First-principles data

According to r²SCAN+U, Mn2Li3Cl7 (Cmc21) has an effective electron mass in the b direction of 2.5 m_e, an electron effective mass along c of 2.8 m_e and an electron effective mass along the a axis of 25 m_e.
According to DFT-r2SCAN, MgB2S4 (P21/c) has an electron effective mass along an axis tilted 11 degrees from [101] of 0.83 m_e, an electron effective mass along an axis tilted 10 degrees from [10−1] of 1.2 m_e and an effective electron mass in the b direction of 5.2 m_e.
According to DFT-r2SCAN, Ag2AlF5 (Cmcm) has an effective electron mass in the b direction of 0.55 m_e, an electron effective mass along the a axis of 0.66 m_e and an electron effective mass along c of 0.84 m_e.
According to r²SCAN+rVV10, Ca3MgTe4 (Cmmm) has an electron effective mass along the a axis of 0.36 m_e, an electron effective mass along c of 0.38 m_e and an effective electron mass in the b direction of 0.56 m_e.
At the r²SCAN+rVV10 level, ScKTeSe (R3m) shows an electron eff. mass (ab plane) of 0.59 m_e and an electron effective mass along c of 1.2 m_e.
According to r²SCAN+U, Ba3CrTa2O9 (C2/m) has an electron effective mass perpendicular to the bc plane of 1.0 m_e, an effective electron mass in the b direction of 1.5 m_e and an electron effective mass along c of 4.0 m_e.
According to r²SCAN+U+rVV10, CrP5O15 (P21/m) has an electron effective mass along an axis tilted 2 degrees from [10−1] of 3.1 m_e and an electron effective mass along an axis tilted 28 degrees from [101] of 22 m_e.
At the DFT-r2SCAN level, Sr2C3 (Fdd2) shows an electron effective mass along c of 1.0 m_e, an effective electron mass in the b direction of 1.4 m_e and an electron effective mass along the a axis of 2.3 m_e.